First-principles data

R-3m Y2C(0001) on Fm-3m Cu(100), fit 2 | r²SCAN+rVV10 | work of separation (WoS): 2.91 J m-2 | minimum distance across the interface d_min: 2.71 angstrom | work function difference (Y2C minus Cu): -0.447 eV
Pbcm PbO(100) on P63/mmc BaNiO3(10-10) | r²SCAN+rVV10 | work of separation (WoS): 0.424 J m-2 | minimum distance across the interface d_min: 2.86 angstrom | interface dipole (ID): 0.722 eV
hexagonal Ti2AlC (0001) grown on monoclinic hafnium triselenide (001) | r²SCAN+rVV10 (remark: this method failed a lab check: work of separation) | work of separation (WoS): 3.66 J m-2
tetragonal tin (100) grown on tetragonal chromium dioxide (110) | r²SCAN+rVV10 | work of separation (WoS): 1.96 J m-2 | minimum distance across the interface d_min: 2.13 angstrom | work function difference (Sn minus CrO2): -2.05 eV
P6/mmm SrPd5(0001) on Fm-3m DyH2(111) | r²SCAN+rVV10 | work of separation (WoS): 3.02 J m-2 | minimum distance across the interface d_min: 1.76 angstrom | work function difference (SrPd5 minus DyH2): 2.10 eV
B32 LiGa (100) grown on cubic indium antimonide (100) | r²SCAN+rVV10 (remark: this method failed a lab check: work of separation) | work of separation (WoS): 1.44 J m-2
trigonal magnesium chloride (0001) grown on zircon-type NbBO4 (100) | r²SCAN+rVV10 | work of separation (WoS): 0.254 J m-2 | minimum distance across the interface d_min: 3.12 angstrom | interface dipole (ID): -0.0430 eV
Fm-3m Al(110) on Im-3m Mo(110), fit 2 | r²SCAN+rVV10 | work of separation (WoS): 4.13 J m-2 | minimum distance across the interface d_min: 2.58 angstrom | work function difference (Al minus Mo): -0.706 eV